Calculated properties

HSE06 run on Zr2ON2 (Ibca) finished: V/N = 12.9 Å³/atom